{"compound": "Sm2NiGeRu2O12", "space_group": "P312", "method": "r²SCAN+rVV10", "signed distance to the hull of all other phases (positive above) [meV atom⁻¹]": 9}
{"compound": "Sr2MgAlN3", "space_group": "P-1", "method": "r2SCAN", "signed distance to the hull of all other phases (positive above) [meV atom⁻¹]": 106, "E_coh [eV per atom]": 4.31}
{"compound": "PbTi2GeW2O12", "space_group": "Pc", "method": "r2SCAN", "signed distance to the hull of all other phases (positive above) [meV atom⁻¹]": 33}
{"compound": "Ni3GeO5", "space_group": "R-3m", "method": "r²SCAN+U", "signed distance to the hull of all other phases (positive above) [meV atom⁻¹]": 1}